With r2SCAN, we obtain for tetragonal ordered LiBeP$_{0.5}$Sb$_{0.5}$ [P4mm] an average electron effective mass of 0.32 m_e.
With r2SCAN+rVV10, we obtain for orthorhombic Rb$_2$CdI$_2$Cl$_2$ [Ama2] an average electron effective mass of 0.49 m_e.
With HSE06, we obtain for monoclinic Ti$_3$Se$_4$ [C2/m] an average electron effective mass of 0.93 m_e.
Calculations on orthorhombic CaIn$_2$S$_4$ [Cccm] with r2SCAN+D3(BJ)-ATM (remark: doubtful) yield an average electron effective mass of 0.29 m_e.
With r2SCAN+rVV10, we obtain for tetragonal Rb$_2$ZnSiTe$_4$ [I-42m] an average electron effective mass of 0.38 m_e.
With r2SCAN, we obtain for rhombohedral BaBi$_2$Al$_2$O$_7$ [R32] an average electron effective mass of 0.86 m_e.
Calculations on rhombohedral Mn$_3$Mg$_2$STe$_4$ [R3m] with r2SCAN (remark: not the ground state) yield an average electron effective mass of 0.18 m_e.
Calculations on orthorhombic CmClF$_2$ [Cmcm] with r2SCAN yield an average electron effective mass of 16.00 m_e.
With GLLB-SC, we obtain for hexagonal RbTe [P-62m] an average electron effective mass of 0.30 m_e.
Calculations on monoclinic AsS$_2$ [C2/m] (-1% uniaxial strain along [010]) with optPBE-vdW yield an average electron effective mass of 0.60 m_e.
Calculations on InGaPAs [Pmm2] (+1.6% biaxial strain in the (001) plane) with r2SCAN yield an average electron effective mass of 0.05 m_e.
With LAK, we obtain for trigonal InAl$_5$As$_4$Sb$_2$ [P3m1] (remark: doubtful: the gap is so narrow that the bands may be inverted) an average electron effective mass of 0.22 m_e.
Calculations on CaUS3 [Pnma] with r2SCAN yield an average electron effective mass of 6.10 m_e.
With r2SCAN+rVV10, we obtain for triclinic C$_{20}$H$_{20}$Cl$_2$N$_2$O$_4$ [P-1] an average electron effective mass of 48.00 m_e.
Calculations on monoclinic Sc$_2$TiGeO$_7$ [Cm] with PBEsol yield an average electron effective mass of 2.18 m_e.
With r2SCAN, we obtain for Na2BeGeS4 [I-4] an average electron effective mass of 2.10 m_e.
With r2SCAN, we obtain for RhF3 [Cmc21] an average electron effective mass of 2.00 m_e.
With r2SCAN+rVV10, we obtain for monoclinic Rb$_2$LaCeTe$_4$ [P2/m] an average electron effective mass of 26.00 m_e.
Calculations on pyrite-type CdSe$_2$ [Pa-3] with r2SCAN+rVV10 yield an average electron effective mass of 0.55 m_e.
Calculations on monoclinic CH$_5$ClN$_6$ [P2$_1$/c] with r2SCAN+rVV10 yield an average electron effective mass of 3.60 m_e.
Calculations on orthorhombic BaLaAuTe$_3$ [Pnma] with r2SCAN+rVV10 yield an average electron effective mass of 0.78 m_e.
With r2SCAN, we obtain for tetragonal ordered Rb$_{0.5}$Na$_{0.5}$TaO$_3$ [P4/mmm] an average electron effective mass of 0.46 m_e.
With r2SCAN+U+rVV10, we obtain for MnH10C8O12 [P-1] an average electron effective mass of 3.20 m_e.
Calculations on trigonal K$_3$Mg$_2$ZnF$_9$ [P-3m1] with r2SCAN yield an average electron effective mass of 0.57 m_e.